Computed values

r2SCAN with HSE06 band edges predicts that the Sr vacancy (V_Sr) in triclinic strontium hafnium tin oxide (Sr₄Hf₃SnO₁₂) (space group P1̄) (atomic position 2i: 0.5, 0.03, 0.25) (remark: further charges may be stable) has an unpaired electron number in the q = +3 state of 1, an unpaired electron number in the q = +2 state of 0.00, an unpaired electron number in the q = -1 state of 1 and an unpaired electron number in the q = -2 state of 0.00.
r2SCAN with HSE06 band edges gives Nb replacing Mo (Nb_Mo) in orthorhombic Mo₃Lu₂O₁₂ (8d: 0.14, 0.39, 0.38) an unpaired electron number in the q = +2 state of 1, an unpaired electron number in the q = +1 state of 0.00, an unpaired electron number in the q = 0 state of 1 and an unpaired electron number in the q = -1 state of 0.00.